Simulation summary

At the DFT (r2SCAN) level, orthorhombic Rh3Ni3Ta2 [No. 47] shows a calculated bandgap energy of 0.00 eV.
At the PET-OMat-S (machine-learned potential) level, Y2Se3 [C2/m] shows a lowest zone-centre optic mode frequency (negative when imaginary) of 71.93 cm^-1.
At the DFT (r2SCAN) level, monoclinic Sr2Ca2Mg2P2BiSb [No. 8] shows a formation energy of -1.13 eV per atom.
According to r2SCAN shifted to the HSE06 gap, YPdF7 [P21/c] has a refractive index in the long-wavelength limit of 1.69, an optical dielectric constant of 2.84, a n(589 nm) of 1.72, a birefringence in the long-wavelength limit of 0.016, a Δn(589 nm) of 0.017 and an Abbe no. of 29.
At the DFT (r2SCAN) level, Pr2Nd3PuN6 [C2/m] shows a N(EF) with SOC of 0.35 per eV per atom.
According to DFT (r2SCAN), orthorhombic FeYC2 [No. 38] has a rigidity modulus of 94.0 GPa, a Young's modulus (Y) of 234 GPa, a Poisson coefficient of 0.24, a ρ_calc of 5.63 g/cm³, a bulk modulus (K) of 146 GPa and a universal anisotropy factor AU of 0.46.
At the DFT (r2SCAN) level, a triclinic SrAsF7(010) slab [No. 2] (top layer F, then F, from the bulk band edges) shows a surface ionization energy of 9.58 eV.
At the DFT (r2SCAN) level, orthorhombic AgRuMg4La2 [No. 38] shows a formation energy of -0.22 eV per atom.
At the DFT (LDA) level, Ag3Te2 [P-3m1] shows a formation energy of 0.10 eV per atom.
According to DFT (r2SCAN), orthorhombic Al2SeO6 [No. 58] (at a temperature of 300 K) has a lattice thermal conductivity along the a axis within a single 100 nm grain of 10 W m-1 K-1, a lattice thermal conductivity κL of an individual 100 nm crystallite along the b axis of 18 W m-1 K-1 and an intragrain lattice thermal conductivity along c for a grain size of 100 nm of 16 W m-1 K-1.
According to hybrid DFT (HSE06), a monoclinic SrLaO4(110) slab [No. 8] (top layer La, then O, from the bulk band edges) has a surface electron affinity (EA) of 1.59 eV.
At the hybrid DFT (HSE06) level, tetragonal CoCu2Br4 [No. 121] shows a net magnetization of 0.43 Bohr magnetons per atom.
According to r2SCAN+rVV10, trigonal InCaKCl6 [No. 163] has an electric field gradient Vzz at Cl of 10.4 ×10²¹ V/m², an EFG asymmetry parameter η at the Cl site of 0.43, a magnitude of the Cl quadrupole coupling constant of 20.6 MHz and a max. NQR freq. (Cl) of 10.6 MHz.
According to r2SCAN + SOC, holes in Sc3IrC4 [C2/m] (remark: The undoped crystal's own electrons and holes change the coefficient by 10 μV/K or more up to 10²¹ per cm³ at 300 K, up to 10²¹ at 600 K and up to 10²¹ at 900 K, and the second set's often at heavier doping and lower temperature too. Those values hang on the overlap, and on giving electrons and holes the same relaxation time. r2SCAN can close a real gap) has a thermopower S with 1e+18 carriers/cm³ at 900 K of 18 uV/K, a thermopower S with 1e+19 carriers/cm³ at 900 K of 19 uV/K, a thermopower S with 1e+20 carriers/cm³ at 900 K of 21 uV/K and a thermopower S with 1e+21 carriers/cm³ at 900 K of 37 uV/K.
At the DFT (r2SCAN) level, tetragonal RhCoCaAs2 [No. 119] shows a magnitude of the As quadrupole coupling constant of 90.8 MHz and a max. NQR freq. (As) of 45.5 MHz.
According to r2SCAN+rVV10 shifted to the HSE06 gap, monoclinic C10H4Cl4N2O2 [No. 15] has a refractive index in the long-wavelength limit of 1.86, an optical dielectric constant of 3.44, a n(589 nm) of 1.93, a birefringence in the long-wavelength limit of 0.251, a Δn(589 nm) of 0.302 and an Abbe no. of 14.
According to DFT-PBEsol, tetragonal PdW [No. 129] has a formation energy of 0.11 eV per atom.
According to r2SCAN+rVV10, monoclinic NiTa2Te6 [No. 12] has an elastic constant C11 of 37.5 GPa, an elastic constant C12 of 12.7 GPa, an elastic constant C13 of 16.4 GPa, an elastic constant C22 of 98.6 GPa, an elastic constant C23 of 18.1 GPa and an elastic constant C33 of 96.9 GPa.
According to r2SCAN + SOC, monoclinic Al2InSb3 [No. 9] (remark: The undoped crystal's own electrons and holes change the coefficient by 10 μV/K or more up to 10¹⁸ per cm³ at 900 K, and the second set's often at heavier doping and lower temperature too. Those values hang on the gap, and on giving electrons and holes the same relaxation time. r2SCAN usually makes a gap too narrow. HSE06 gives these bands a gap of 1.39 eV) has an intrinsic Seebeck coefficient at 600 K with DOS scattering of 204 uV/K and an intrinsic Seebeck coefficient at 900 K with DOS scattering of 200 uV/K.
At the DFT (r2SCAN) level, ScZr2Pd2 [P4/mbm] shows a real part of the dielectric function at 633 nm of -6.5 and an optical dielectric constant (imaginary part, 633 nm) of 20.
According to r2SCAN+rVV10, monoclinic SnInTe3 [No. 12] has a L* value of 74, a colour parameter a* of -1, a yellowness (b*) of -3 and a C*ab of 3.
According to DFT (r2SCAN), orthorhombic CaK2H3F [No. 71] has an electron DOS mass mde of 1.7 m₀, a conduction band effective density of states Nc at room temperature of 5.5e+19 cm^-3, an energy difference between the first and second conduction bands of 1.28 eV, a hole eff. mass of 2.4 m₀, a valence-band density-of-states effective mass of 4.7 m₀ and a valence band effective density of states Nv at room temperature of 2.5e+20 cm^-3.
At the DFT (r2SCAN) level, monoclinic VPbRbO5 [No. 15] shows a ΔE_hull of 41 meV/atom, a cohesive energy (E_coh) of 4.71 eV per atom, a ρ_calc of 5.54 g/cm³ and a spin-orbit-corrected formation energy per atom of -1.877 eV per atom.
At the DFT (r2SCAN) level, YHg [Pm-3m] (remark: metallic, and in good metals electrons carry most of the heat) shows a κel at room temperature from the Wiedemann–Franz relation of 23 W m-1 K-1, a Pugh's ductility index (B/G) of 2.38, a longitudinal speed of sound of 3.48 km s⁻¹, a shear wave velocity of 1.81 km s⁻¹, a mean sound velocity vm of 2.02 km s⁻¹, a θD of 205 K and a κL,min of 0.46 W m-1 K-1.